Calculated properties

compound; symmetry; case; functional; remark; work function Φ [eV]
(110)-oriented ZnAu5Ca surface; I-4m2, No. 119; Au-terminated, with AuZn beneath; r2SCAN; -; 4.82
Sc3Fe7B2; R-3m; (0001) surface; r2SCAN; -; 3.08
(001)-oriented EuSi2 surface; I4_1/amd, No. 141; terminated by half a layer of Eu, with Si beneath; r2SCAN; -; 2.61
(100)-oriented GaAu surface; Pnma, No. 62; 12.1 Å film; r2SCAN; -; 4.58
(111)-oriented Heusler AlMnPd2 surface; Fm-3m, No. 225; terminated by half a layer of Pd, with Al beneath; r2SCAN; -; 4.46
(0001)-oriented AlB2 surface; P6/mmm, No. 191; Al-terminated, with 2 B beneath; r2SCAN; -; 4.44
(210)-oriented Mg3CuO4 surface; Pm-3m, No. 221; CuMgO2-terminated, with Mg2O2 beneath; r2SCAN; -; 4.38
(110)-oriented Hf2CoN2 surface; I4/mmm, No. 139; -; r2SCAN; -; 3.25
(001)-oriented VTiN2 surface; I4_1/amd, No. 141; -; r2SCAN; -; 3.01
(111)-oriented Pt2B surface; Pnnm, No. 58; -; r2SCAN; -; 5.51
(01-11)-oriented Ga3Ni2 surface; P-3m1, No. 164; Ga-terminated, with Ni beneath; r2SCAN; -; 4.50
(021)-oriented Ir2Os surface; Cmcm, No. 63; -; r2SCAN; -; 5.44
(112)-oriented PtTiSi surface; Pnma, No. 62; -; r2SCAN; -; 4.63
A15 Nb3Pt; Pm-3n; (111) surface, ending in Pt over 3 Nb; r2SCAN; -; 3.91
La3BiO2; I4/mmm; (105) surface; r2SCAN; -; 2.68
(100)-oriented Rh2HoB2C surface; I4/mmm, No. 139; 3.7 Å film; r2SCAN; not the ground state; 4.07
(01-15)-oriented Fe3MnZr2 surface; R-3m, No. 166; -; r2SCAN; -; 3.85
(310)-oriented V8N surface; P4_2/mnm, No. 136; -; r2SCAN; -; 4.15
(110)-oriented Cu2P surface; Fm-3m, No. 225; -; r²SCAN+rVV10; -; 4.71
(100)-oriented Au3Ge2P4 surface; C2/c, No. 15; -; r2SCAN; -; 4.63
(11-21)-oriented Cd2Ag3Ba surface; P6/mmm, No. 191; -; r2SCAN; -; 3.27
CaRuRhAs2; I-4m2; (100) surface, 4.1 Å film; MS-B86bl; -; 4.40
TaGa2; Cmcm; (151) surface; r2SCAN; -; 4.27
(110)-oriented Zr3P surface; I-4, No. 82; -; r2SCAN; -; 3.17